DFT results

According to GGA-PBEsol, Cd3ZnO4 (space group P-43m) has a conventional cell volume of 119.1 Å³, a number of formula units Z of 1 and a volume per atom of 14.89 Å³.

At the GGA-PBEsol level, CoAg2Al2 (space group I4mm) shows a conventional cell volume (10 atoms) of 144.4 Å³.

At the GGA-PBEsol level, chalcopyrite CuInSe2 (space group I-42d) shows a conventional cell volume of 386.2 Å³ and a number of atoms in the cell of 16.

At the HSE06+D3(BJ) level, Zr2Te4SeS (space group Pm) (remark: doubtful: the cells may differ in a second way, such as a distortion that only some of them made, so their differences needn't come from the stated change) shows a conventional cell volume (8 atoms) of 198.5 Å³.